DFT results

With r²SCAN+U+rVV10, we obtain for hohmannite (Fe2O(SO4)2·8H2O) (P-1) an effective hole mass along a direction tilted 26° from the normal to the b–c plane of 20 m₀ and a hole mass mh at 19 degrees from [1−1−1] of 25 m₀.
With r²SCAN+rVV10, we obtain for LiCeCl5 (C2/c) a hole mass mh at 2 degrees from [101] of 5.6 m₀, a [10−1] hole mass of 7.1 m₀ and a b-axis hole mass mh,b of 10 m₀.
With r²SCAN+U+rVV10, we obtain for Cs3LiCr2Cl9 (C2/m) a hole mass mh at 3 degrees from [10−1] of 1.9 m₀, a hole mass mh at 22 degrees from [101] of 4.8 m₀ and a b-axis hole mass mh,b of 6.0 m₀.
Calculations on RaSr2Bi2 (P-3m1) with r²SCAN+rVV10 yield an ab-plane hole mass of 2.2 m₀ and a hole effective mass along c of 0.53 m₀.
Calculations on SrPtF6 (R-3) with DFT (r2SCAN) yield an ab-plane hole mass of 10 m₀ and a hole effective mass along c of 7.8 m₀.
With r²SCAN+rVV10, we obtain for KNaBr2 (R-3m) an ab-plane hole mass of 3.2 m₀ and a hole effective mass along c of 3.1 m₀.
Calculations on BaAg2TiF8 (P2/m) with DFT (r2SCAN) yield a b-axis hole mass mh,b of 3.8 m₀, a hole effective mass at 12° from the normal to the ab plane of 16 m₀ and a hole effective mass at 12° from the a axis of 50 m₀.
Calculations on Ca(H2PO2)2 (C2/c) with r²SCAN+rVV10 yield a hole effective mass at 15° from the a axis of 1.6 m₀, a hole effective mass at 15° from the normal to the ab plane of 5.3 m₀ and a b-axis hole mass mh,b of 8.4 m₀.
Calculations on C14H20CoN10O8 (P-1) with r²SCAN+rVV10 yield an effective hole mass parallel to a of 20 m₀.
Calculations on MgIn2SnBr6 (R3) with r²SCAN+rVV10 yield an ab-plane hole mass of 1.7 m₀ and a hole effective mass along c of 2.5 m₀.
Calculations on Sr2PdPtO6 (R-3) with DFT (r2SCAN) yield an ab-plane hole mass of 2.5 m₀ and a hole effective mass along c of 2.4 m₀.
With r²SCAN+rVV10, we obtain for Au2In2Se3S (C2) a hole mass 12° off the c-axis of 0.76 m₀, an effective hole mass along a direction tilted 12° from the normal to the b–c plane of 1.8 m₀ and a b-axis hole mass mh,b of 2.0 m₀.